First-principles data

BEEF-vdW run on Heusler AlHfCu2 finished: mass density = 9.12 g/cc, signed distance to the hull of all other phases (positive above) = 0 meV atom⁻¹, DOS at the Fermi level = 0.32 per eV per atom
r2SCAN+U run on NiMoF6 (R-3) finished: net magnetization = 0.00 μB per atom
HSE06 + SOC run on HfCaGeO5 (C2/c, no. 15), negative charge carriers (e⁻) finished: thermoelectric power at 300 K and a carrier density of 1e+18 cm⁻³ = -387 uV/K, thermoelectric power at 300 K and a carrier density of 1e+19 cm⁻³ = -198 uV/K, thermoelectric power at 300 K and a carrier density of 1e+20 cm⁻³ = -61 uV/K
DFT-r2SCAN run on Ag2CdBaTe2F2 (P4mm, no. 99) finished: mass density = 6.922 g/cc, average nearest-neighbor distance = 2.712 angstrom, lattice parameter a = 4.277 angstrom, c-axis length = 9.950 angstrom, mean Cd-site bond distance (CN = 4) = 2.539 angstrom
r2SCAN+rVV10 run on C2H6NaO3PSe (P21/c) finished: hole eff. mass (c direction) = 4.0 m₀, m_h* along b = 6.4 m₀
r2SCAN+rVV10 run on francium sodium niobium sulfide (FrNa2NbS4) (I-42m, no. 121) finished: energy above the hull (EAH) = 29 meV atom⁻¹, mass density = 3.44 g/cc, SOC-corrected formation energy = -1.336 eV/atom
r2SCAN+U run on cobalt oxide (Co2O3) (Pbcn, no. 60) finished: band gap pressure coefficient = 6.6 meV/GPa, calculated V(dE_g/dV) = -1.84 eV, calculated slope of the minimum direct gap vs. ln(V/V_0) = -1.85 eV, bulk modulus = 279 GPa
r2SCAN+rVV10 run on C22H14O3 (Cc, no. 9) finished: average net Bader charge per C atom = 0.11 e, average net Bader charge per O atom = -1.18 e